Calculations on W3Os on amorphous Al2O3 with r²SCAN with HSE06 band edges (remark: a learned potential made the glass; doubtful) yield a Schottky barrier to the valence band of 4.20 eV.
Calculations on HfPdNiGa in F-43m with MACE-MPA-0 (machine-learned potential) (remark: without LO-TO splitting) yield a maximum zone-center phonon frequency (no LO-TO splitting) of 167 cm-1.
With r²SCAN, we obtain for Ta2CoIrSn2 in Pm an incompressibility of 187 GPa.
With r²SCAN, we obtain for the (10-10) surface of TiTaAl in P63/mmc (11.8 Å film) an electronic density of states near the Fermi level (within about 0.2 eV) of 0.690 states/eV per atom.
With HISS, we obtain for CaPtSiGe2 in I4mm (-1.2% biaxial strain in the (110) plane) a calculated bandgap energy of 0.00 eV.
With r²SCAN, we obtain for thallium(I) uranate in I4/mmm, No. 139 an n-type DOS effective mass of 20 m0, a 300 K effective density of conduction-band states N_C of 2.2e+21 cm^-3, an energy of the next conduction band above the lowest one of 0.09 eV, a hole effective mass m_h* of 0.64 m0, a valence-band density-of-states effective mass of 0.85 m0 and a valence band effective density of states N_v at room temperature of 2e+19 cm^-3.
Calculations on pyrochlore dysprosium digermanate with HSE (remark: 4f levels left out) yield a calculated min. direct gap of 5.29 eV.
With optB86b-vdW, we obtain for Ca2Zr2N3 in R-3m a formation enthalpy of -1.55 eV per atom.
With GGA-PBEsol, we obtain for Mo1 O8 Si1 Y2 in I4̄, No. 82 an effective mass of electrons of 2.46 m0.
Calculations on La1 O20 Zr9 in P1, No. 1 with r²SCAN yield an electron occupation of the 2p subshell per oxygen atom of 4.9 and an occupied O 2p band centre relative to the VBM of -2.19 eV.
With r²SCAN, we obtain for Cu6 Zn6 Zr1 in Immm, No. 71 an elastic modulus c44 of 33.6 GPa, an elastic modulus c55 of 47.7 GPa and an elastic modulus c66 of 35.3 GPa.
With r²SCAN+rVV10 with HSE06 band edges, we obtain for R-3m CuAlO2(01-12) on Pm-3m SrTiO3(110) a band offset VBM(CuAlO₂) − VBM(SrTiO₃) of 1.97 eV and a band offset CBM(CuAlO₂) − CBM(SrTiO₃) of 2.13 eV.
With GGA-PBEsol, we obtain for a (110) film of Fe2 Ge1 (ca. 11 Å thick) an electronic density of states near the Fermi level (within about 0.2 eV) of 0.732 states/eV per atom, a spin polarization ratio near the Fermi energy of -33.34 % and a maximum local spin moment of 2.382 μB.
With SevenNet-0 (machine-learned potential), we obtain for Cd3 Mg3 S1 Se5 in Cm, No. 8 a formation enthalpy of -0.95 eV per atom.
With r²SCAN, we obtain for B4 Hf1 Zr1 in Immm, No. 71 an electronic DOS at the Fermi energy of 0.094 per eV per atom.
With r²SCAN, we obtain for N3 Sn1 Zr4 in P6₃/mmc, No. 194 a volume-specific absorption cross-section σ_abs/V of a small sphere in H₂O (400–700 nm) of 20 μm²/μm³ and a volume-specific absorption cross-section σ_abs/V of a small sphere in H₂O (700–1350 nm) of 4.0 μm²/μm³.
With r²SCAN+U, we obtain for Ca1 Co1 F6 Sr1 in P3̄1c, No. 163 a zz component of the F electric-field-gradient tensor in its principal axis system of 4.63 ×10²¹ V/m² and a F quadrupolar asymmetry parameter η_Q of 0.47.
With r²SCAN with HSE06 band edges, we obtain for N_O in dibarium trisilicate in P2₁, No. 4 (2a (0.5, 0.36, 0.71), allowed μ_i giving the lowest defect ΔH_f) a formation energy at the VBM for charge state +1 of 2.56 eV, a formation energy at the VBM for charge state 0 of 2.62 eV and a formation energy at the VBM for charge state -1 of 4.79 eV.
Calculations on Li2BeSiO4 in C2221 with r²SCAN yield a static dielectric constant ε_0 of 6.4.
With r²SCAN+rVV10, we obtain for Ba2 Br1 Sb1 in C2/c, No. 15 an electron occupation of the 4p subshell per bromine atom of 5.8 and an occupied Br 4p band centre relative to the VBM of -4.50 eV.
With PET-OMAD-S+D3(BJ) (machine-learned potential), we obtain for a sheet of Cl2 Se2 Zr1 in C2/m, No. 12 (1L) an energy of cleavage of 0.48 J/m^2.
With r²SCAN, we obtain for As1 Pd2 Si1 Sr1 in I4mm, No. 107 an electron occupation of the 4p subshell per arsenic atom of 4.0 and a centre of gravity of the occupied As 4p states with respect to the Fermi energy of -3.43 eV.
With r²SCAN+rVV10, we obtain for K2PbCl8 in C2/m a mean atoms-in-molecules (AIM) basin volume for K of 21.9 Å3, a mean atoms-in-molecules (AIM) basin volume for Pb of 16.4 Å3 and a mean atoms-in-molecules (AIM) basin volume for Cl of 33.1 Å3.
With r²SCAN with HSE06 band edges, we obtain for B vacancy in YMoB4 in Pbam (site 4h at 0.21 0.81 0.5, in the growth that favours it most) a formation energy at the VBM for charge state +1 of 1.89 eV and a formation energy at the VBM for charge state 0 of 2.17 eV.